Calculated properties

- Mn2SbBi (R-3m): HSE06 lowest q = 0 optical phonon frequency ν_opt (minus sign if imaginary) 73.40 cm⁻¹